Calculated properties

Ti5Tc4Cu (space group P4/mmm) was studied in DFT (r2SCAN), where its nearest neighbours (Ti–Tc) equals 2.59 Å and its nearest neighbours (Ti–Cu) equals 2.70 Å.

Within DFT (r2SCAN), FeCo2Pt6 (space group C2/m) is found to have a nearest neighbours (Fe–Pt) of 2.61 Å, a nearest neighbours (Co–Pt) of 2.62 Å and a nearest neighbours (Pt–Pt) of 2.69 Å.

Within r2SCAN+rVV10, PbSnIBr3 (space group Cmcm) is found to have a nearest neighbours (Sn–Br) of 2.98 Å, a nearest neighbours (Sn–I) of 3.00 Å and a nearest neighbours (Pb–Br) of 3.02 Å.

Within DFT (r2SCAN), Sc2NiRhAl4 (space group Amm2) is found to have a nearest neighbours (Ni–Al) of 2.43 Å, a nearest neighbours (Rh–Al) of 2.50 Å, a nearest neighbours (Sc–Ni) of 2.63 Å and a nearest neighbours (Sc–Rh) of 2.65 Å.

V4W3 (space group I4/mmm) was studied in DFT (r2SCAN), where its nearest neighbours (V–V) equals 2.63 Å and its nearest neighbours (V–W) equals 2.65 Å.

Within DFT (r2SCAN), Hf2ZrSi2 (space group P4/mbm) is found to have a nearest neighbours (Si–Si) of 2.44 Å, a nearest neighbours (Hf–Si) of 2.73 Å and a nearest neighbours (Zr–Si) of 2.80 Å.

Bi3Mg2Sb3O14 (space group R-3m) was studied in DFT (r2SCAN), where its nearest neighbours (Sb–O) equals 1.95 Å, its nearest neighbours (Mg–O) equals 1.97 Å and its nearest neighbours (Bi–O) equals 2.35 Å.

La4SbTe2S (space group P2/m) was studied in r2SCAN+rVV10, where its nearest neighbours (La–S) equals 2.99 Å, its nearest neighbours (La–Sb) equals 3.15 Å and its nearest neighbours (La–Te) equals 3.21 Å.

Within DFT (r2SCAN), Sc2HfRu3 (space group P-3m1) is found to have a nearest neighbours (Hf–Ru) of 2.73 Å and a nearest neighbours (Sc–Ru) of 2.75 Å.

Within r2SCAN+U, CsAgPuCl6 (space group P-31c) is found to have a nearest neighbours (Pu–Cl) of 2.62 Å, a nearest neighbours (Ag–Cl) of 2.75 Å and a nearest neighbours (Cs–Cl) of 3.49 Å.

Within DFT (r2SCAN), Sr2Pd3As3 (space group Immm) is found to have a nearest neighbours (Pd–As) of 2.47 Å, a nearest neighbours (Sr–Pd) of 3.24 Å and a nearest neighbours (Sr–As) of 3.27 Å.

Hg6TiAs4Cl7 (space group Pa-3) was studied in r2SCAN+rVV10, where its nearest neighbours (As–As) equals 2.41 Å, its nearest neighbours (Ti–Cl) equals 2.43 Å, its nearest neighbours (Hg–As) equals 2.50 Å and its nearest neighbours (As–Cl) equals 3.16 Å.

La2Cu4Ge3As (space group P4mm) was studied in DFT (r2SCAN), where its nearest neighbours (Cu–Ge) equals 2.43 Å, its nearest neighbours (Cu–As) equals 2.51 Å, its nearest neighbours (La–As) equals 3.24 Å and its nearest neighbours (La–Ge) equals 3.24 Å.

chromium(II) orthophosphate (space group P21/c) was studied in r2SCAN+U, where its nearest neighbours (P–O) equals 1.51 Å and its nearest neighbours (Cr–O) equals 2.05 Å.

MnSiS4 (space group C2/m) was studied in r2SCAN+rVV10, where its nearest neighbours (Si–S) equals 2.29 Å and its nearest neighbours (Mn–S) equals 2.33 Å.

Within DFT (r2SCAN), In7Ga (space group Fm-3m) is found to have a nearest neighbours (In–Ga) of 3.29 Å and a nearest neighbours (In–In) of 3.29 Å.

Within DFT (r2SCAN), La2MgPd3Zn4 (space group P-4m2) is found to have a nearest neighbours (Pd–Zn) of 2.59 Å, a nearest neighbours (Mg–Zn) of 2.66 Å and a nearest neighbours (La–Pd) of 3.14 Å.

Within DFT (r2SCAN), Ni2CoSe4 (space group P-1) is found to have a nearest neighbours (Ni–Se) of 2.35 Å and a nearest neighbours (Co–Se) of 2.41 Å.

Within DFT (r2SCAN), LaMgCuGa (space group F-43m) is found to have a nearest neighbours (La–Cu) of 3.03 Å, a nearest neighbours (La–Ga) of 3.03 Å and a nearest neighbours (Mg–Cu) of 3.03 Å.

MgHf2Nb3N6 (space group C2/m) was studied in DFT (r2SCAN), where its nearest neighbours (Hf–N) equals 2.13 Å, its nearest neighbours (Nb–N) equals 2.13 Å and its nearest neighbours (Mg–N) equals 2.17 Å.

Within DFT (r2SCAN), Sc3NiGa3Si2 (space group P-62m) is found to have a nearest neighbours (Ni–Ga) of 2.52 Å, a nearest neighbours (Ga–Si) of 2.54 Å and a nearest neighbours (Sc–Ni) of 2.67 Å.

Within r2SCAN+rVV10, NbC2H6SeCl5 (space group Cmc21) is found to have a nearest neighbours (C–H) of 1.09 Å, a nearest neighbours (C–Se) of 1.95 Å and a nearest neighbours (Nb–Cl) of 2.31 Å.

Within DFT (r2SCAN), YMgRhPd (space group F-43m) is found to have a nearest neighbours (Mg–Rh) of 2.87 Å, a nearest neighbours (Y–Pd) of 2.87 Å and a nearest neighbours (Y–Rh) of 2.87 Å.

CdZnSi2P4 (space group I-4) was studied in DFT (r2SCAN), where its nearest neighbours (Si–P) equals 2.25 Å, its nearest neighbours (Zn–P) equals 2.40 Å and its nearest neighbours (Cd–P) equals 2.53 Å.

Cr2(PO4)(P2O7) (space group C2/c) was studied in r2SCAN+U, where its nearest neighbours (P–O) equals 1.50 Å and its nearest neighbours (Cr–O) equals 1.85 Å.

Within r2SCAN+rVV10, CoNb4Te4 (space group Pbam) is found to have a nearest neighbours (Co–Co) of 2.41 Å, a nearest neighbours (Co–Nb) of 2.60 Å and a nearest neighbours (Nb–Te) of 2.82 Å.

Sc3Ni2IrAl3 (space group P-62m) was studied in DFT (r2SCAN), where its nearest neighbours (Ni–Al) equals 2.54 Å, its nearest neighbours (Ir–Al) equals 2.55 Å and its nearest neighbours (Sc–Ir) equals 2.76 Å.

Within DFT (r2SCAN), melilite-type Na2ZnV2O7 is found to have a nearest neighbours (V–O) of 1.64 Å, a nearest neighbours (Zn–O) of 1.93 Å and a nearest neighbours (Na–O) of 2.45 Å.

HfGeCl6 (space group P-31c) was studied in r2SCAN+rVV10, where its nearest neighbours (Hf–Cl) equals 2.46 Å and its nearest neighbours (Ge–Cl) equals 2.64 Å.

Within DFT (r2SCAN), TiNbMo2 (space group P4/mmm) is found to have a nearest neighbours (Nb–Mo) of 2.76 Å and a nearest neighbours (Ti–Mo) of 2.76 Å.

Within DFT (r2SCAN), RhPd5Zn6 (space group Cmmm) is found to have a nearest neighbours (Rh–Zn) of 2.59 Å and a nearest neighbours (Pd–Zn) of 2.61 Å.

Ti2Ni21B6 (space group Fm-3m) was studied in DFT (r2SCAN), where its nearest neighbours (Ni–B) equals 2.05 Å, its nearest neighbours (Ni–Ni) equals 2.36 Å and its nearest neighbours (Ti–Ni) equals 2.39 Å.